Simulation summary

Ni4GeSb [Cmcm] by r2SCAN meta-GGA → spectral reflectance R(λ) at 450 nm 46 %, spectral reflectance R(λ) at 550 nm 53 %, spectral reflectance R(λ) at 633 nm 63 %, spectral reflectance R(λ) at 650 nm 64 %
Ba8Pt3S [R-3m] by r2SCAN meta-GGA → length of lattice vector a 9.204 Å, c lattice constant 22.85 Å
CaIrSn2 [Cmcm] by r2SCAN meta-GGA → Bader volume averaged over Ca sites 13.9 Å³, Bader volume averaged over Ir sites 26.4 Å³, Bader volume averaged over Sn sites 24.4 Å³
CsSc16N16 [I4/mmm] by r2SCAN meta-GGA → ρ 4.37 g/cm3, energy above the lowest-energy combination of other phases 71 meV atom⁻¹, atomization energy per atom 6.34 eV atom⁻¹, density of states at the Fermi energy 0.08 per eV per atom
NbSi2 [Cmcm] by MACE-MPA-0 (machine-learned potential) → lowest Γ-point phonon frequency excluding acoustic modes (imaginary reported as negative) 79.70 cm-1
CaLa3Y3 [P-1] by r2SCAN meta-GGA → E_form 0.05 eV atom⁻¹
ditungsten trinitride (W2N3) [Cm] by r2SCAN meta-GGA → E_form -0.56 eV atom⁻¹
lutetium niobate (LuNbO4) [F-43m] by r2SCAN+D3(BJ) → m_e* 0.98 mₑ
CdZnO2 [P-4m2] by r2SCAN+SOC (remark: The undoped crystal's own electrons and holes change the coefficient by 10 μV/K or more up to 10¹⁹ per cm³ at 600 K and up to 10²⁰ at 900 K, and the second set's often at heavier doping and lower temperature too. Those values, of which some even have their sign reversed, hang on the gap, and on giving electrons and holes the same relaxation time. r2SCAN usually makes a gap too narrow. HSE06 gives these bands a gap of 1.44 eV) → S (undoped, τ ∝ 1/DOS, 300 K) -547 μV K⁻¹, S (undoped, τ ∝ 1/DOS, 600 K) -244 μV K⁻¹, S (undoped, τ ∝ 1/DOS, 900 K) -153 μV K⁻¹
boron subphosphide (B6P) [R-3m] by r2SCAN meta-GGA → ω_LO,max 994 cm-1
(010) RbNTeO3F4 surface [P-1], outermost layer F, subsurface F and O, from the bulk band edges by r2SCAN meta-GGA → surface electron affinity (EA) 3.47 eV
HfZrO [P2_1/c] by r2SCAN meta-GGA (remark: metallic, and in good metals electrons carry most of the heat) → electronic heat conductivity λ_e at 300 K by the Wiedemann–Franz–Lorenz law 17 W/(m·K), Pugh's ductility index (B/G) 1.56, speed of sound (longitudinal) 5.63 km/s, shear wave velocity 3.31 km/s, Debye sound velocity v_D 3.67 km/s, Debye temperature (Θ_D) 437 K, theoretical minimum κ_L 1.1 W/(m·K)
Cr2Ni9Zn [P4/mmm] by r2SCAN meta-GGA → DOS(E_F) 1.06 per eV per atom
Ag2BeSnS4 [I-42m] by r2SCAN+rVV10 → E_form -0.51 eV atom⁻¹
Zr5Ta [Cm] by r2SCAN meta-GGA → atomic volume 22.3 Å3/atom
Li3Co2GaO6 [P-3m1] by r2SCAN+U → Co-site V_zz -0.39 ×10²¹ V/m², EFG asymmetry parameter η at the Co site 0.00, unsigned quadrupole coupling constant (QCC) of Co 4.01 MHz, highest ν_NQR(Co) 0.860 MHz, Ga-site V_zz 0.75 ×10²¹ V/m², EFG asymmetry parameter η at the Ga site 0.00
SrCuSb [P63/mmc], Sr vacancy by HSE06 hybrid DFT → (0/−) level relative to the valence band maximum 0.00 eV, (0/−) level's depth below the conduction band minimum 0.40 eV, (−/2−) level relative to the valence band maximum 0.03 eV, (−/2−) level's depth below the conduction band minimum 0.37 eV
(110) mawsonite Cu6Fe2SnS8 surface, outermost layer a half-occupied layer of Cu, subsurface 2 S, from the bulk band edges by r2SCAN meta-GGA → surface electron affinity (EA) 5.12 eV
Sr2PdZn [Amm2], neutral Zn vacancy, Zn-rich by r2SCAN meta-GGA → formation energy E_f 0.86 eV
CaIn2Sb2 [P6_3/mmc] by r2SCAN+rVV10 → E_form -0.57 eV atom⁻¹
C4O6 [P2_1/c] by DFT-LDA → m_e* 5.49 mₑ
GeSe on WS2 by r2SCAN+rVV10 → interface binding energy 19.30 meV/Å^2, vdW gap width 3.302 Å, interface dipole Δ -0.004 eV
LiCrO3 [R3c] by r2SCAN meta-GGA → ρ 3.89 g/cm3, energy above the lowest-energy combination of other phases 186 meV atom⁻¹, atomization energy per atom 4.69 eV atom⁻¹, density of states at the Fermi energy 0.17 per eV per atom
thallium hexachlorostannate (Tl2SnCl6) [Fm-3m], -0.75% equibiaxial strain in (001) by PET-OMat-S (machine-learned potential) → strain-induced change in total energy 0.176 meV atom⁻¹, average of the two in-plane principal stresses (tension taken as positive) -0.130 GPa
Fr4AuBr3 [Cmmm] by HSE06 hybrid DFT → calculated min. direct gap 3.85 eV, calculated E_g^SOC 3.57 eV, calculated minimum direct band gap with spin-orbit coupling 3.77 eV
Ga2Al2As2O9 [Pbam] by r2SCAN meta-GGA → C11 160 GPa, C12 87.0 GPa, C13 65.4 GPa, C22 172 GPa, C23 73.2 GPa, C33 276 GPa
InGa2N3 [Cmc2_1] by r2SCAN+SOC → hole-band spin splitting 0.00 meV, conduction-band spin splitting 0.00 meV
monoclinic zinc diarsenide, 600 K by r2SCAN meta-GGA → a-axis phonon thermal conductivity κ_ph 4.5 W/(m·K), κ_L,b 4.3 W/(m·K), κ_L,c 5.8 W/(m·K)
B31 nickel monosilicide, under uniaxial strain of +0.75% in the [010] direction by PBEsol+DMFT → largest paramagnetic-state d-shell local moment at long times 0.017 μ_B, maximum equal-time d-shell moment 0.973 μ_B, mass enhancement factor 1.109
Mn2FeGe5 [P-4n2] by r2SCAN meta-GGA → P(E_F) -51 %
ZnS [Pbam] by r2SCAN meta-GGA → incompressibility 76 GPa; vs measured: ZnS (sphalerite, F-43m): bulk modulus = 75.2 GPa
V2Ni3B2 [Cmmm] by r2SCAN meta-GGA → ε_2^inter(3 eV) 19, ε_2^inter(5 eV) 8.0